First-principles data

Calculations on cubic Rh4Pd3SrO12 (Im-3, No. 204) with DFT-r2SCAN yield a unit-cell volume of 430.8 Å³ and a number of atoms in the cell of 40. Calculations on rhombohedral GaF3 (R-3c, No. 167) with DFT-PBE yield a unit-cell volume (hexagonal axes) of 301.7 Å³ and a number of formula units Z of 6. Calculations on monoclinic In2GeSiO7 (Cm, No. 8) with DFT-PBE yield a unit-cell volume of 284.0 Å³ and a number of formula units Z of 2. Calculations on orthorhombic Ni5Cr (Cmmm, No. 65) with PET-OMat-S (machine-learned potential) yield a unit-cell volume of 130.3 Å³ and a number of atoms in the cell of 12. Calculations on tetragonal Ga2Al4FeSc2 (I4/mmm, No. 139) with HSEsol yield a unit-cell volume (18 atoms) of 301.7 Å³ and a volume per atom of 16.76 Å³. With r²SCAN+rVV10, we obtain for monoclinic CdSb2O6 (P2, No. 3) a unit-cell volume of 218.7 Å³, a number of formula units Z of 2 and a volume per atom of 12.15 Å³. With revTPSS, we obtain for IrO2 (P42/mnm) a unit-cell volume (6 atoms) of 64.89 Å³. Calculations on Cs2PbClI2Br3 (Fmm2) with DFT-PBEsol yield a unit-cell volume of 1353 Å³ and a number of atoms in the cell of 36. With DFT-PBEsol, we obtain for hexagonal AlYCO (P6_3mc, No. 186) a unit-cell volume (Z = 2) of 105.6 Å³. With r²SCAN+D3(BJ), we obtain for tetragonal Fe8S4TeSe3 (I4mm, No. 107) a unit-cell volume of 556.5 Å³, a number of atoms in the cell of 32 and a volume per atom of 17.39 Å³. With DFT-PBEsol, we obtain for hexagonal BiAuSr (P-6m2, No. 187) a unit-cell volume (3 atoms) of 89.02 Å³. Calculations on monoclinic Au5Ni3Co2Fe2 (Cm, No. 8) with MACE-MPA-0 (machine-learned potential) yield a unit-cell volume of 341.6 Å³ and a number of atoms in the cell of 24. With DFT-PBE, we obtain for rhombohedral Sn3MoS8 (R-3m, No. 166) a unit-cell volume (hexagonal axes, Z = 3) of 862.5 Å³. Calculations on orthorhombic AlIn3N2Sb2 (Amm2, No. 38) with DFT-PBEsol yield a unit-cell volume of 706.1 Å³, a number of atoms in the cell of 32 and a volume per atom of 22.06 Å³. Calculations on orthorhombic Co2Mo3Si3 (Cmcm, No. 63) with SevenNet-l3i5 (machine-learned potential) yield a unit-cell volume of 420.1 Å³, a number of atoms in the cell of 32 and a volume per atom of 13.13 Å³. Calculations on TaHf2W3 (P4/mmm) with TPSS yield a unit-cell volume (6 atoms) of 106.4 Å³.